DFT results

RbRuO3 in P21/c
functional: PBEsol
remark: not the ground state
mean distance from the Rb site to its 5 nearest neighbours: 2.889 Å